First-principles data

H1 In1 O4 Se1 (P-1); r²SCAN; constant-volume specific heat (Cv, 298 K) 0.475 J g⁻¹ K⁻¹
BaLaON (Pca21); r²SCAN; constant-volume specific heat (Cv, 298 K) 0.293 J g⁻¹ K⁻¹
Ag2 Cd1 Ge1 S4 (I-42m); r²SCAN; constant-volume specific heat (Cv, 298 K) 0.347 J g⁻¹ K⁻¹
Ho2O3 (C2/m); r²SCAN; constant-volume specific heat (Cv, 298 K) 0.268 J g⁻¹ K⁻¹
Ca1 P2 S6 (C2/c); r²SCAN; constant-volume specific heat (Cv, 298 K) 0.648 J g⁻¹ K⁻¹
Bi1 F6 Sc1 (R-3); r²SCAN; constant-volume specific heat (Cv, 298 K) 0.477 J g⁻¹ K⁻¹
β-KCeF4; r²SCAN+U; constant-volume specific heat (Cv, 298 K) 0.530 J g⁻¹ K⁻¹
Sr3Al2P4 (C2/c); r²SCAN; constant-volume specific heat (Cv, 298 K) 0.459 J g⁻¹ K⁻¹
TmAgSe2 (P212121); r²SCAN; constant-volume specific heat (Cv, 298 K) 0.223 J g⁻¹ K⁻¹
Ba3 In1 O6 Rh1 (R-3c); r²SCAN; constant-volume specific heat (Cv, 298 K) 0.320 J g⁻¹ K⁻¹
β-silyl rubidium; r²SCAN; constant-volume specific heat (Cv, 298 K) 0.632 J g⁻¹ K⁻¹
In1 O6 Y3 (R-3); r²SCAN; constant-volume specific heat (Cv, 298 K) 0.421 J g⁻¹ K⁻¹
Mn1 N5 Sr6 (P63/mcm); r²SCAN; constant-volume specific heat (Cv, 298 K) 0.402 J g⁻¹ K⁻¹
GaOF (P41212); r²SCAN; constant-volume specific heat (Cv, 298 K) 0.547 J g⁻¹ K⁻¹
Bi2 Mn1 O6 Zn1 (R3); r²SCAN+U; constant-volume specific heat (Cv, 298 K) 0.319 J g⁻¹ K⁻¹
Al1 Bi1 O6 Te1 (P312); r²SCAN; constant-volume specific heat (Cv, 298 K) 0.354 J g⁻¹ K⁻¹